Computed values

terbium erbium silver sulfide (TbErAg2S4) (space group Cmm2, #35); r2SCAN meta-GGA (remark: 4f levels left out); calculated least direct gap 1.63 eV
strontium gallium sulfide (SrGa4S7) (space group Pmn21, #31), at a temperature of 300 K; r2SCAN meta-GGA; median free path (heat carriers) 20 nm; median speed (heat carriers) 1.6 km/s; median lifetime (heat carriers) 11 ps